Computed values

ScHf3Ni4 in Pm, No. 6
functional: r2SCAN meta-GGA
absorption of a small sphere in water (400 to 700 nm): 15 μm²/μm³
absorption of a small sphere in water (700 to 1350 nm): 5.6 μm²/μm³